DFT results

crystal; space group; functional; E_f (5 nm NP, from slabs relaxed by MLIP, not DFT) [eV atom⁻¹]
stannite Cu2CdSnSe4; I-42m; r²SCAN+rVV10, with faces that a learned potential relaxed and DFT didn't; -0.328